Simulation summary

P63/mmc Ru(10-10) on P63/mmc InGaO3(0001) by r2SCAN+rVV10 (remark: this method failed a lab check: work of separation) => ideal work of separation 1.68 J/m^2
cubic NaH(100) on top of hexagonal CdSe(10-10) by r2SCAN+rVV10 => ideal work of separation 0.488 J/m^2, shortest interatomic distance across the interface 1.90 Å, interfacial dipole -2.40 eV
hexagonal Cr2AlC(0001) on top of orthorhombic ScAlN2(100) [wurtzite (11-20)] by r2SCAN+rVV10 (remark: this method failed a lab check: work of separation) => ideal work of separation 3.11 J/m^2
I4/mmm NbPd3(001) on P-3m1 CaMg2Sb2(0001) by r2SCAN+rVV10 (remark: this method failed a lab check: work of separation) => ideal work of separation 2.05 J/m^2